Calculated properties

orthorhombic CrTa2Si6 [#21] was studied in DFT-r2SCAN, where its mean atomic volume equals 13.7 Å³ per atom.